Simulation summary

The (100) facet of MgGa2S4 (C2/c) (terminated by S over a half layer of S, S, Ga, 2 Ga, a half layer of S and 2 S, from the bulk band edges) was studied in HSE06, where its surface electron affinity equals 3.6 eV.
Within r2SCAN+rVV10, tetragonal Zn3P2(100) on a tetragonal CuGaSe2(110) substrate is found to have an ideal work of separation of 1.36 J/m², a d_min (film–substrate) of 2.25 angstrom and a potential step due to the interface dipole of -0.12 eV.
Heusler MnRh2Sn was studied in PBEsol, where its ΔE_f equals -0.4 eV/atom.
K2Pd3S4 (Fddd) was studied in r²SCAN, where its Frohlich constant for electrons equals 2.33, its E_b (electron polaron) equals 36 meV, its electron polaron effective mass equals 1.8 m₀ and its averaged LO-phonon energy E_LO equals 15 meV.
Ba6Au3Zn (P21/m) was studied in r²SCAN, where its ΔE_f equals -0.5 eV/atom.
Within r²SCAN, 3C-SiC(001) covered by Sc2Pt is found to have an interfacial energy σ of 1.41 J/m².
Within r2SCAN+SOC, TaVGa2 (Amm2) (under biaxial strain of +1.6% in the (001) plane) is found to have a mean atomic volume of 16 A^3/atom.
Within r2SCAN+rVV10 with HSE06 band edges, β-Ba2TiO4(001) deposited on β-FeSi2(110) is found to have a valence-band edge of the film above that of the substrate of -3.17 eV and a conduction-band edge of the film above that of the substrate of 0.97 eV.
Within r²SCAN, MoCr4Ga (F-43m) is found to have a n(Ga 4p) per atom summed over filled states of 2.4 and a gallium 4p band centre (filled states only, Fermi level at zero) of -3.87 eV.
β-AlGaO3/β-Al1.25Ga0.75O3 on β-AlGaO3(010) was studied in a dielectric-dependent hybrid+SOC, where its conduction-band edge of the second layer above that of the first layer equals 0.203 eV, its theoretical E_g(first layer) equals 6.405 eV and its theoretical E_g(second layer) equals 6.672 eV.
Within r2SCAN shifted to the HSE06 gap, AuCrS2 (R3m) is found to have a RI at 589 nm (polarization ⊥ c) of 3.76 and a RI at 589 nm (along c) of 4.40.
Within HSE12s, Hf5Pt4Au (P4/mmm) is found to have a mean atomic volume of 19 A^3/atom.
Within r2SCAN with HSE06 band edges, Mn on Mg's site in MgO (Fm-3m) is found to have an emission FWHM at room temperature for electron capture in charge state +1 of 0.85 eV.
Hf4Ag3Au (P4mm) was studied in r²SCAN, where its imaginary part of the interband dielectric function at 0.5 eV equals 9.3, its imaginary part of the interband dielectric function at 0.75 eV equals 6.4, its imaginary part of the interband dielectric function at 1 eV equals 12, its imaginary part of the interband dielectric function at 1.25 eV equals 18, its imaginary part of the interband dielectric function at 1.5 eV equals 25 and its imaginary part of the interband dielectric function at 2 eV equals 21.
K5PdAgO2 (P4/mmm) was studied in PBEsol, where its mean atomic volume equals 29 A^3/atom.
Within PBEsol, YHf2TaO8 (I-4m2) is found to have a softest optical mode frequency at q = 0 (negative if unstable) of -84.11 cm⁻¹, a direction-averaged optical dielectric constant of 4.870, an isotropically averaged refractive index n(λ → ∞) of 2.207 and a n_e − n_o of 0.140.